DFT results

Compound & Symmetry & Method & Magnetic moment [μB/formula unit] \\
\hline
Mg$_5$Te$_4$S & P2$_1$/m, #11 & r2SCAN+rVV10 & 0.00 \\